DFT results

1T-platinum disulfide (space group P-3m1) | MS2 | formation energy from the elements: -0.35 eV atom⁻¹ [observed: formation enthalpy = -0.3759 eV/atom]
WP4O12 (space group I-4) | DFT-r2SCAN | formation energy from the elements: -2.09 eV atom⁻¹
MoNi5 (space group Cmmm) | BLYP (remark: doubtful: it includes the strain energy of another functional's geometry) | formation energy from the elements: 0.01 eV atom⁻¹
MnZrSe2 (space group P-6m2) | revTPSS | formation energy from the elements: -0.91 eV atom⁻¹
LuAlSi (space group Cmcm) | DFT-r2SCAN | formation energy from the elements: -0.63 eV atom⁻¹
VPt7Ge2 (space group I4/mmm) | MS-B86bl (remark: doubtful: it includes the strain energy of another functional's geometry) | formation energy from the elements: -0.49 eV atom⁻¹
iron monosilicide (FeSi) (space group P6/mmm) | DFT-HSE06 (remark: doubtful) | formation energy from the elements: -0.03 eV atom⁻¹ [observed: FeSi (P213): formation enthalpy = -76.9 kJ/mol (298 K)]
Cs2AgNbS4 (space group Fddd) | r²SCAN+rVV10 | formation energy from the elements: -1.22 eV atom⁻¹
zinc silicate (Zn2SiO4) (space group I-42m) | DFT-r2SCAN | formation energy from the elements: -2.23 eV atom⁻¹ [observed: Zn2SiO4 (R-3): formation enthalpy = -1636.7 kJ/mol, or -2.4233 eV/atom (298 K)]
Y2Sb (space group P4/nmm) | MS-PBEl | formation energy from the elements: -0.88 eV atom⁻¹
Y3Ru2Ni (space group P4/mmm) | r²SCAN+rVV10 | formation energy from the elements: -0.35 eV atom⁻¹
Ba2GaSn (space group Amm2) | DFT-r2SCAN | formation energy from the elements: -0.66 eV atom⁻¹
KMnICl2 (space group P2_1/m) | r²SCAN+U+rVV10 | formation energy from the elements: -1.61 eV atom⁻¹
zirconium tin carbide MAX phase | DFT-r2SCAN | formation energy from the elements: -0.88 eV atom⁻¹
GeSnS (37.5% Ge) (space group Pnma), substitutionally disordered alloy | r²SCAN+rVV10 | formation energy from the elements: -0.42 eV atom⁻¹
Ge2N2S (space group Cmc2_1) | DFT-PBEsol | formation energy from the elements: -0.21 eV atom⁻¹
C20H16N2O8 (space group P-1) | r²SCAN+rVV10 | formation energy from the elements: -0.34 eV atom⁻¹
Ta4Rh5Ir4 (space group I4/m) | DFT-r2SCAN | formation energy from the elements: -0.59 eV atom⁻¹
CsSbSe2 (space group P21/c) | vdW-DF2 | formation energy from the elements: -0.77 eV atom⁻¹
La6C2O3N (space group C2/m) | DFT-r2SCAN | formation energy from the elements: -1.90 eV atom⁻¹
tetragonal pentamolybdenum trisilicide | r²SCAN+D3 | formation energy from the elements: -0.44 eV atom⁻¹ [observed: formation enthalpy = -285 kJ/mol (298 K)]
LaAuInGa2 (space group Imm2) | SCAN+rVV10 (remark: doubtful: it includes the strain energy of another functional's geometry) | formation energy from the elements: -0.78 eV atom⁻¹
phosphorus pentasulfide (P4S10) (space group P6_3mc) | r²SCAN+rVV10 | formation energy from the elements: -0.19 eV atom⁻¹ [observed: P4S10 (P-1): formation enthalpy = -309 kJ/mol (298 K)]
AgAlGeSe4 (space group I-4) | DFT-r2SCAN | formation energy from the elements: -0.56 eV atom⁻¹
La2PdGe (space group Amm2) | DFT-r2SCAN | formation energy from the elements: -0.91 eV atom⁻¹
PbF2 (space group Fm-3m) | HSE06+D3 | formation energy from the elements: -2.38 eV atom⁻¹ [observed: formation enthalpy = -161.6 kcal/mol, or -2.336 eV/atom (β, 298 K)]
Ba4MnSb3O12 (space group Im-3m) | r²SCAN+U | formation energy from the elements: -2.42 eV atom⁻¹
Li3BiS3 (space group R-3) | DFT-r2SCAN | formation energy from the elements: -1.10 eV atom⁻¹
Bi2PoO4Se (space group P4/mmm) | DFT-r2SCAN | formation energy from the elements: -1.04 eV atom⁻¹
thallium molybdate (Tl2MoO4) (space group C2) | r²SCAN+U | formation energy from the elements: -1.59 eV atom⁻¹
Bi2STeI2 (space group Pm), 2D sheet, 1 ML | DFT (LDA) (remark: doubtful: it includes the strain energy of another functional's geometry) | formation energy from the elements: -0.48 eV atom⁻¹
LaNi4Zn8 (space group I4/mmm) | DFT-r2SCAN | formation energy from the elements: -0.27 eV atom⁻¹